Computed values

r²SCAN predicts that cubic Ta₂WIr (space group Fm3̄m, no. 225) has a lowest zone-centre optic mode frequency (negative when imaginary) of 138.8 cm-1.
EAM (force field) gives monoclinic ordered Zr₀.₅Ti₀.₅Ta₂Mo₃ (space group C2/m, no. 12) (at 5 GPa) a lowest zone-centre optic mode frequency (negative when imaginary) of 82.56 cm-1.